La16Co5Ir3 in Cm
functional: r²SCAN
magnetic moment: 1.89 μB per formula unit

Ni₃Fe in No. 139
functional: rVV10
magnetic moment: 4.42 μB/formula unit

Li₃NiH₆ in No. 225
functional: r²SCAN
magnetic moment per formula unit: 0.9 μB

K₂CuF₄ (potassium tetrafluorocuprate(II)) in No. 14
functional: r²SCAN
remark: the magnetic order is undecided
total magnetic moment: 1.00 μB/formula unit

Al₂Si₂O₇ in No. 15
functional: HSE
total spin moment: 0.00 μB per formula unit

Zr₅Ge₃ in No. 193
functional: r2SCAN+D4
net moment: 0.00 μB/formula unit

NaHgBi₂ in No. 123
functional: r2SCAN+rVV10
total magnetic moment: 0.00 μB/formula unit

Fe₂Rh₅Zn in No. 139
functional: r²SCAN
magnetic moment: 0.00 μB per formula unit

CuMnO2 in C2/m
functional: r²SCAN
total magnetic moment per formula unit: 0.00 μB

VMo₇(P₂O₇)₈ in No. 2
functional: r2SCAN+U
total spin moment per formula unit: 15.00 μB

CoSnTeO₆ in No. 163
functional: r2SCAN+U
magnetic moment: 0.00 μB/formula unit

Fe₃Co in No. 123
functional: GGA-PBE
total magnetic moment per formula unit: 9.27 μB

K₂MgSiTe₄ in No. 121
functional: r2SCAN+rVV10
net moment per formula unit: 0.00 μB

Y20FeSi11 in Amm2
functional: r²SCAN
net moment: 0.00 μB per formula unit

CaI₂ (calcium iodide) in No. 164
functional: r2SCAN+rVV10
total magnetic moment per formula unit: 0.00 μB

Li₈PbO₆ (octalithium plumbate) in No. 148
functional: r²SCAN
magnetic moment: 0.00 μB/formula unit

NaAgSc₂O₄ in No. 164
functional: r2SCAN+rVV10
net magnetic moment per formula unit: 0.00 μB

VWO₄ in No. 26
functional: r2SCAN-L
remark: another spin order may be lower
net magnetic moment: 2.01 μB per formula unit

Al₂V₄O₁₃ in No. 2
functional: r²SCAN
total magnetic moment: 0.00 μB/formula unit

SnNbVS6 in Cm
functional: HSE
remark: another spin order may be lower
total magnetic moment per formula unit: 2.00 μB

K2MnO2 in Ibam
functional: PBE+U
net moment: 0.00 μB per formula unit

ScTe₂ in No. 71
functional: r2SCAN+rVV10
magnetic moment per formula unit: 0.00 μB

Zn₃TeO₆ (zinc orthotellurate) in No. 148
functional: HSE
magnetic moment: 0.00 μB per formula unit

B2 cobalt aluminide
functional: GGA-PBEsol
magnetic moment: 0.00 μB per formula unit

ZnS in P42/mnm
functional: r2SCAN+rVV10
net magnetic moment: 0.00 μB per formula unit

NpCo₂Ge₂ in No. 139
functional: r²SCAN
remark: other calculations of this phase find no net moment
magnetic moment per formula unit: 4.10 μB

SrNiF₆ in No. 166
functional: r²SCAN
total spin moment: 0.00 μB per formula unit

ZrCo5 in P6/mmm
functional: r²SCAN
net moment per formula unit: 7.37 μB

CaGdCu₂Ge₂ in No. 164
functional: r²SCAN
magnetic moment per formula unit: 0.00 μB

Si5O4N4 in Pca21
functional: r²SCAN
magnetic moment per formula unit: 0.00 μB

Fr₂MoBr₆ in No. 225
functional: r2SCAN+U+rVV10
net magnetic moment: 2.00 μB/formula unit

Na₃Fe₄O₈ in No. 166
functional: r2SCAN+U
remark: the magnetic order is undecided
total magnetic moment per formula unit: 11.00 μB